Simulation summary

Task: estimate the DFT-r2SCAN result for BiPdS (space group P213).
Answer: volume of the unit cell 255.6 Å³ and number of formula units Z 4

Task: estimate the DFT-r2SCAN result for Si3GeC6 (space group Cm, monoclinic).
Answer: volume of the conventional unit cell 197.5 Å³ and number of formula units Z 2

Q: What does DFT-r2SCAN give for BeBaH2F2 (space group Pnma, orthorhombic)?
A: The cell volume is 319.7 Å³, the number of atoms in the cell is 24 and the volume per atom is 13.32 Å³.

Q: What does DFT-r2SCAN give for GaY3Ge (space group Pmc2_1, orthorhombic)?
A: The volume of the conventional unit cell (10 atoms) is 249.2 Å³.